Task: estimate the r²SCAN result for HgMg2S3 in Fdd2.
Answer: NLO coefficient d_powder 10.4 pm/V, largest second-harmonic generation d coefficient for all-parallel polarisations 14.4 pm/V and Miller's rule coefficient Δ 0.181 pm/V